Task: estimate the r²SCAN+U+rVV10 result for the scandium chromium bromide ScCrBr6 [P-31c].
Answer: electric field gradient Vzz at Sc 0.38 ×10²¹ V/m², scandium electric field gradient (EFG) asymmetry parameter 0.00, Sc NQCC (absolute value) 2.03 MHz, position of the highest-frequency peak in the scandium NQR spectrum 0.436 MHz, electric field gradient Vzz at Cr -0.21 ×10²¹ V/m² and chromium electric field gradient (EFG) asymmetry parameter 0.00

Task: estimate the r²SCAN with HSE06 band edges result for the Mg_Cu defect in Cu2HgS2SiTe2 [C2] (in the growth limit that most favours this defect).
Answer: defect formation energy E^f for a mid-gap Fermi level 0.83 eV